First-principles data

MgTl6Br8 (Fm-3m, no. 225); r2SCAN+rVV10 shifted to the HSE06 gap; lowest photon energy with direct absorption coefficient α_dir ≥ 10 μm⁻¹ 3.87 eV; absorption coefficient at 589 nm from direct transitions 0.00 per μm; ideal solar cell efficiency for a 0.5 μm thick absorber with direct absorption only 3.3 %
K2PtCl6-type rubidium hexachlorotitanate; r2SCAN+rVV10 shifted to the HSE06 gap; lowest photon energy with direct absorption coefficient α_dir ≥ 10 μm⁻¹ 3.81 eV; absorption coefficient at 589 nm from direct transitions 0.00 per μm; ideal solar cell efficiency for a 0.5 μm thick absorber with direct absorption only 0.9 %
TlAlO2 (Fd-3m); r2SCAN shifted to the HSE06 gap; lowest photon energy with direct absorption coefficient α_dir ≥ 10 μm⁻¹ 4.29 eV; absorption coefficient at 589 nm from direct transitions 0.00 per μm; ideal solar cell efficiency for a 0.5 μm thick absorber with direct absorption only 0.5 %
RbAs2Cl8 (C2/m, no. 12); r2SCAN+rVV10 shifted to the HSE06 gap; lowest photon energy with direct absorption coefficient α_dir ≥ 10 μm⁻¹ 1.64 eV; ideal solar cell efficiency for a 0.5 μm thick absorber with direct absorption only 21.4 %